Computed values

HSEsol gives the (100) facet of Ta2TiGe2 in P4/mbm (6.7 Å film) a density of states N(E) averaged over approximately E_F ± 0.2 eV of 0.680 states/eV per atom.
DFT (LDA) gives an isolated sheet of CoSe (two layers, turned 180°, Se over Co) a density of states N(E) averaged over approximately E_F ± 0.2 eV of 0.909 states/eV per atom and an adhesion energy between the two layers of 0.228 J m⁻².
DFT (r2SCAN) predicts that IrTi in Cmmm (-1.5% biaxial strain in the (001) plane) has a density of states N(E) averaged over approximately E_F ± 0.2 eV of 0.660 states/eV per atom, a mean carrier speed at the Fermi energy of 3.820 10⁵ m/s, a strain energy of 10.53 meV/atom and a mean in-plane stress (negative in compression) of -7.546 GPa.
DFT (LDA) gives W3Mo in Cmcm a density of states N(E) averaged over approximately E_F ± 0.2 eV of 0.534 states/eV per atom.
DFT-PBEsol predicts that AgCrHf in P4/nmm (on the lattice of HfNbAg) has a density of states N(E) averaged over approximately E_F ± 0.2 eV of 0.806 states/eV per atom.
hybrid DFT (HSE06) predicts that the (101) surface of WMo4Si3 in I4/mcm (6.6 Å film) has a density of states N(E) averaged over approximately E_F ± 0.2 eV of 0.543 states/eV per atom.
hybrid DFT (HSE06) gives Ir7Sn in Fm-3m (on the lattice of Pt7Sn) a density of states N(E) averaged over approximately E_F ± 0.2 eV of 0.546 states/eV per atom.
AM05 gives Al3CuCo2 in P4/mmm a density of states N(E) averaged over approximately E_F ± 0.2 eV of 0.415 states/eV per atom.